Simulation summary

r2SCAN meta-GGA gives La4RhSi3 (space group Pmm2) a log-log slope of magnetic moment versus volume of 5.45 and a K of 60.3 GPa.

r2SCAN meta-GGA predicts that F7Rb2Te (space group C2/c) has a separation of the two highest valence bands in the VBM spin channel of 2.37 eV.

r2SCAN+rVV10 predicts that Hf2HS (space group P4/nmm) has a net magnetization of 0.00 μ_B/atom.

r2SCAN+U+rVV10 gives Bi2CoCuO6 (space group P2_1/m) an enthalpy of formation of -1.16 eV per atom.

r2SCAN meta-GGA gives K5NaH6 (space group C2/m) an energy above hull (E_hull) of 19 meV atom⁻¹, a cohesive energy per atom of 1.88 eV per atom and a density of 1.47 g/cc.

r2SCAN meta-GGA predicts that Ba2CaB2Se3S3 (space group P1) has a volume per atom of 25.9 Å^3/atom.

r2SCAN+SOC predicts that conduction-band electrons in Bi2CuS5Sc (space group Cmc2_1) (remark: The undoped crystal's own electrons and holes change the coefficient by 10 μV/K or more up to 10¹⁹ per cm³ at 900 K, and the second set's often at heavier doping and lower temperature too. Those values hang on the gap, and on giving electrons and holes the same relaxation time. r2SCAN usually makes a gap too narrow) has a maximum PF/τ at 300 K of 9.3 ×10¹⁰ W/(m K² s), a maximum PF/τ at 600 K of 20 ×10¹⁰ W/(m K² s) and a maximum PF/τ at 900 K of 24 ×10¹⁰ W/(m K² s).

r2SCAN meta-GGA predicts that Mg3Ga9Al2 (space group Immm) has an unscreened plasma frequency of 6.72 eV, a Fermi-surface rms average of v_F of 10.0 ×10⁵ m/s, a resistivity–mean free path product (ρλ) of 11.7 ×10⁻¹⁶ Ω m², a minimum plasma energy ħω_p of 5.61 eV, a largest principal plasma frequency of 7.44 eV and a ρλ product along the best axis of 9.87 ×10⁻¹⁶ Ω m².

As measured, CeSn3 (Pm-3m) has a bulk modulus of 55 GPa. revPBE predicts that CeSn3 (space group Pm-3m) has a bulk modulus of 55 GPa.

r2SCAN+rVV10 predicts that P4/mmm MnPd(001) on Pnma Sb2Se3(101), fit 2 has a minimum atom–atom distance between film and substrate of 2.43 Å and an interfacial dipole of -0.753 eV.

optB86b-vdW gives Cd4As2Br3 (space group Pa-3) an enthalpy of formation of -0.48 eV per atom.

r2SCAN+U predicts that AgCoO8S2 (space group C2/m) has a Bader partial charge averaged over Ag sites of 1.15 e, a Bader partial charge averaged over Co sites of 1.56 e, a Bader partial charge averaged over S sites of 4.09 e and a Bader partial charge averaged over O sites of -1.36 e.